Calculated properties

[r²SCAN] Ti4GaSbN2 (space group P-6m2, hexagonal): avg. Bader vol. (Ti) = 9.8 Å3, avg. Bader vol. (Ga) = 22.4 Å3, avg. Bader vol. (Sb) = 24.4 Å3, avg. Bader vol. (N) = 12.0 Å3